Within r²SCAN+U with the gap of HSE06, with independent particles, FeAlTiO5 (Cmc21) is found to have an extinction coefficient κ of the film at a wavelength of 248 nm of 0.61 and a film n at 248 nm of 2.73.